compound  space group  system  functional  result
Ca₂As₂O₅  Pnma  N_O defect  the study of a defect (r2SCAN, against HSE06's band edges)  defect's formation energy in mid-gap, under the growth that favours it 1.53 eV
cubic zirconium tungstate  P2₁3  Siᵢ defect  the study of a defect (r2SCAN, against HSE06's band edges)  defect's formation energy in mid-gap, under the growth that favours it 0.87 eV; interstitial's formation energy in mid-gap, from its element -3.86 eV
Bi3O2S3  I4/mmm  interstitial Li  the study of a defect (r2SCAN+rVV10, against HSE06's band edges)  defect's formation energy in mid-gap, under the growth that favours it 1.41 eV; interstitial's formation energy in mid-gap, from its element -1.47 eV
Sc₃YO₆  P2₁/m  Alᵢ defect  the study of a defect (r2SCAN, against HSE06's band edges)  defect's formation energy in mid-gap, under the growth that favours it -1.48 eV; interstitial's formation energy in mid-gap, from its element -1.70 eV
CdHgTeS  R3m  Oᵢ defect  the study of a defect (r2SCAN+rVV10, against HSE06's band edges)  defect's formation energy in mid-gap, under the growth that favours it 1.60 eV; interstitial's formation energy in mid-gap, from its element -0.38 eV
chalcopyrite silver aluminum sulfide  -  P_S defect  the study of a defect (r2SCAN, against HSE06's band edges)  defect's formation energy in mid-gap, under the growth that favours it 1.15 eV
Cu2HgSnSe2S2  C2  interstitial Na  the study of a defect (r2SCAN, against HSE06's band edges)  defect's formation energy in mid-gap, under the growth that favours it 1.09 eV; interstitial's formation energy in mid-gap, from its element -0.76 eV
HgMg₃Te₄  P4̄3m  Seᵢ defect  the study of a defect (r2SCAN+rVV10, against HSE06's band edges)  defect's formation energy in mid-gap, under the growth that favours it 1.74 eV; interstitial's formation energy in mid-gap, from its element 0.76 eV